DFT-PBEsol run on monoclinic AlSbP₂Br₂ [P2/m, #10] finished: conventional cell volume (Z = 1) = 140.1 Å³